When Ga5Al3PSb7 [#25] is calculated with DFT (r2SCAN), the conventional cell volume is 446.4 Å³ and the number of formula units Z is 1.

We ran DFT (r2SCAN) on K2Y2Sc10Ge3S12 [#12] and found that its volume of the conventional unit cell (Z = 2) is 1270 Å³.

When WRu8 [I4/mmm] is calculated with GFN1-xTB (tight binding), the volume of the conventional unit cell is 259.1 Å³ and the number of formula units Z is 2.

We ran DFT (PBE) on wurtzite AlSb and found that its unit cell volume is 121.0 Å³, its number of formula units Z is 2 and its volume per atom is 30.24 Å³.